First-principles data

Crystal & Space group & Case & Theory & Remark & Result & measured \\
\hline
NaTlSn2I6 & R3 & - & r²SCAN+rVV10 & - & energy above the convex hull 45 meV atom⁻¹; E_coh 2.63 eV per atom; D_calc 4.90 g/cc; formation energy with SOC -0.681 eV per atom & - \\
Ge3AsP2 & C2/m & holes & r²SCAN with spin–orbit coupling & The undoped crystal's own electrons and holes change the coefficient by 10 μV/K or more up to 10¹⁹ per cm³ at 900 K, and the second set's often at heavier doping and lower temperature too. Those values hang on the gap, and on giving electrons and holes the same relaxation time. r2SCAN usually makes a gap too narrow. HSE06 gives these bands a gap of 1.07 eV & Seebeck coefficient S at T = 600 K and doping concentration 1e+18 cm⁻³ 538 uV/K; Seebeck coefficient S at T = 600 K and doping concentration 1e+19 cm⁻³ 345 uV/K; Seebeck coefficient S at T = 600 K and doping concentration 1e+20 cm⁻³ 161 uV/K; Seebeck coefficient S at T = 600 K and doping concentration 1e+21 cm⁻³ 35 uV/K & - \\
rhombohedral AgZnF3 & R-3 & - & r²SCAN shifted to the HSE06 gap & - & static refractive index n(0) 1.60; high-frequency dielectric constant ε∞ 2.56; refractive index at 589 nm 1.62; long-wavelength birefringence 0.004; 589 nm birefringence 0.003; Abbe value 45 & - \\
monoclinic Br2ICl & C2/m & - & mTASK & doubtful & electron band mass 2.57 m_0 & - \\
tetragonal FeRuIr6 & P4/mmm & - & r²SCAN & - & average volume per atom 13.9 Å^3/atom & - \\
CaTi2O4-type MgAl2O4 & - & - & r²SCAN shifted to the HSE06 gap & - & static refractive index n(0) 1.72; high-frequency dielectric constant ε∞ 2.94; refractive index at 589 nm 1.73; long-wavelength birefringence 0.020; 589 nm birefringence 0.021; Abbe value 87 & MgAl2O4 (Fd-3m): electronic permittivity 2.95 (square of refractive index, labelled sodium D line); MgAl2O4 (cubic spinel, Fd-3m): refractive index 1.72 (ceramic) \\
tetragonal Mg3As2 & P4_2/nmc & - & r²SCAN & - & electron effective mass mn* (density of states) 0.31 m_0; 300 K effective density of conduction-band states NC 4.3e+18 per cm³; energy separation to the next conduction band 0.11 eV; mh 1.0 m_0; hole DOS mass mdh 3.3 m_0; 300 K effective density of valence-band states NV 1.5e+20 per cm³ & - \\
tetragonal NiRhSn4 & I4/mcm & - & r²SCAN & - & density of electronic states at εF 0.37 per eV per atom & - \\
Fm-3m SrO(100) on P4/nmm LaOCl(001) & - & - & r²SCAN+rVV10 & - & ideal work of separation 0.274 J/m^2; smallest cross-interface atomic separation 3.23 angstrom; interface dipole potential -0.137 eV & - \\
Ba(AsF6)2 & P1 & interstitial As, in the growth that favours it most & r²SCAN+rVV10 with HSE06 band edges & further charges may be stable & defect formation energy with EF halfway between the VBM and CBM 1.53 eV & - \\
orthorhombic C11H8N2 & Fdd2 & - & HSE & - & computed min. direct gap 3.91 eV; computed electronic band gap Eg with SOC included 3.86 eV & - \\
rhombohedral CdPbTe2 & R-3m & - & GGA-PBEsol & - & ΔHf -0.31 eV per atom & - \\